DFT results

Task: estimate the r²SCAN result for Ir2AgZn3 [Cmmm].
Answer: calculated VBM–CBM gap 0.00 eV

Q: What does HSE06 give for TiRhZn [P4mm]?
A: The calculated VBM–CBM gap is 0.00 eV.